{"formula": "CaLa2O4", "sg": "Fd-3m", "xc": "r²SCAN + SOC", "spin-splitting energy ΔE (VB) [meV]": 0.00, "k-linear spin-splitting coefficient of the valence band [eV Å]": 0.00, "magnitude of the conduction-band spin splitting [meV]": 0.00, "CB spin-splitting coefficient α [eV Å]": 0.00}
{"formula": "Zr5FeSb3(0001) surface", "sg": "P63/mcm", "case": "top layer Zr (out of Zr2Fe), then Zr3Sb3, Zr2Fe and Zr3Sb3", "xc": "DFT-r2SCAN", "WF [eV]": 3.24}
{"formula": "quadruple perovskite LaMn3Cr4O12", "xc": "r²SCAN+U", "maximum atomic magnetic moment μ_max [μB]": 3.39, "μ_0M_s [T]": 0.00, "energy of the lowest non-ferromagnetic order relative to the ferromagnetic state [meV per magnetic atom]": -2}
{"formula": "orthorhombic HfSi2(001) on top of cubic ScPdSb(110)", "xc": "r²SCAN+rVV10 with HSE06 band edges", "remark": "this method failed a lab check: a barrier's change between two metals on one substrate", "n-SBH [eV]": 0.43, "p-SBH [eV]": -0.03}
{"formula": "Ag3(PO4)2", "sg": "P-1", "xc": "DFT-r2SCAN", "maximum sphere-projected spin moment [μB]": 0.35}
{"formula": "ABW-type RbAlSiO4", "xc": "DFT-r2SCAN", "formation energy [eV atom⁻¹]": -3.02}
{"formula": "cubic CsCl(110) covered by tetragonal InGaP2(112) [zincblende (110)], lattice match 2", "xc": "r²SCAN+rVV10", "work per unit area to separate the interface into two free surfaces [J/m^2]": 0.390, "shortest distance across the interface [Å]": 2.70, "interfacial dipole [eV]": 2.23}
{"formula": "Ba2OS", "sg": "Pmn21", "xc": "r²SCAN+rVV10", "B/G ratio": 2.22, "longitudinal elastic wave velocity (vl) [km s⁻¹]": 4.14, "shear-wave speed cs [km s⁻¹]": 2.20, "mean sound velocity vm [km s⁻¹]": 2.45, "Debye characteristic temperature [K]": 244, "κph,min [W/m-K]": 0.53}
{"formula": "CaAuF5", "sg": "P-1", "xc": "DFT-r2SCAN", "elastic constant C44 [GPa]": 22.3, "elastic constant C55 [GPa]": 14.1, "elastic constant C66 [GPa]": 4.6, "elastic constant C14 [GPa]": 6.0, "elastic constant C15 [GPa]": -3.5, "elastic constant C16 [GPa]": 0.5}
{"formula": "Sr6GeO8", "sg": "Fm-3m", "xc": "DFT-r2SCAN", "4s-projected electron count per Ge site in the occupied bands": 0.7, "centre of gravity of the occupied Ge 4s states with respect to the top of the valence band [eV]": -6.17, "4p-projected electron count per Ge site in the occupied bands": 1.0, "centre of gravity of the occupied Ge 4p states with respect to the top of the valence band [eV]": -3.18, "2p-projected electron count per O site in the occupied bands": 5.3, "centre of gravity of the occupied O 2p states with respect to the top of the valence band [eV]": -1.21}
{"formula": "HgTiO3", "sg": "R-3c", "xc": "DFT-HSE06", "high-frequency relative permittivity": 6.52, "refractive index n": 2.55, "refractive index anisotropy (Δn)": 0.109, "optical reflectivity at photon energies below Eg": 0.191, "electronic polarizability αe [Å³ per formula unit]": 8.83}
{"formula": "K2NiF4-type calcium orthosilicate", "case": "vacant oxygen site (VO), site 4c at 0 0.5 0", "xc": "r²SCAN with HSE06 band edges", "remark": "further charges may be stable", "PL band width W(300 K) for hole capture by the +1 state [eV]": 0.79}
{"formula": "MgZr6Zn5", "sg": "Immm", "xc": "DFT-r2SCAN", "bare intraband plasma frequency ħω_p [eV]": 2.01, "minimum unscreened ħω_p over polarizations [eV]": 1.83, "lowest volume plasmon energy Ep [eV]": 15.05, "αs (opaque sample) [%]": 44, "visible light transmittance of a 10 nm film [%]": 18, "width of the photon-energy range with hyperbolic dispersion [eV]": 0.00}
{"formula": "GaTiTaO6", "sg": "P42nm", "xc": "DFT-r2SCAN", "electron effective mass m* [m_e]": 1.20}
{"formula": "BaTiRuO6", "sg": "P312", "xc": "r²SCAN shifted to the HSE06 gap", "direct absorption edge (α = 10 μm⁻¹) [eV]": 1.61, "ideal solar cell efficiency for a 0.5 μm thick absorber with direct absorption only [%]": 28.7}
{"formula": "La3MnGaS7", "sg": "P63", "xc": "DFT-r2SCAN", "mean La Bader volume [Å3]": 20.9, "mean Mn Bader volume [Å3]": 10.9, "mean Ga Bader volume [Å3]": 11.8, "mean S Bader volume [Å3]": 27.4}
{"formula": "K2Ge3As3", "sg": "Pnnm", "xc": "r²SCAN+rVV10", "energy spacing of the two uppermost valence bands [eV]": 0.00}
{"formula": "Cs2CuRhF6", "sg": "Fm-3m", "xc": "PET-MAD-S 1.6 (machine-learned potential)", "elastic modulus C11 [GPa]": 37.86, "elastic modulus C12 [GPa]": 71.08, "elastic modulus C44 [GPa]": 31.20}
{"formula": "Pb4Zn2Se3Te3", "sg": "C2/m", "xc": "DFT-HSE06", "calculated band gap [eV]": 0.89}
{"formula": "Td-tungsten(IV) telluride", "case": "isolated Cu solute atom", "xc": "r²SCAN+rVV10", "remark": "it replaces W; with a chemical potential of -0.34 eV for the replaced atom", "enthalpy of solution from the pure element [eV]": 1.31}
{"formula": "C38H32F2N2Si2", "sg": "P-1", "xc": "r²SCAN+rVV10", "mean N Bader volume [Å3]": 13.3, "mean H Bader volume [Å3]": 6.7, "mean Si Bader volume [Å3]": 4.2, "mean C Bader volume [Å3]": 11.5, "mean F Bader volume [Å3]": 17.9}
{"formula": "CGeSi3", "sg": "R3m", "xc": "DFT-HSE06", "calculated band gap [eV]": 0.00}
{"formula": "ZnInGaO4", "sg": "R3m", "case": "Zn vacancy, in the growth that favours it most", "xc": "r²SCAN with HSE06 band edges", "remark": "further charges may be stable", "formation energy with the Fermi level at midgap [eV]": 4.32}
{"formula": "FeCo2Ga", "sg": "Fm-3m", "case": "Al substituting for Ga, 1 in 8", "xc": "MACE-MPA-0 (machine-learned potential)", "substitutional energy [eV]": -0.45}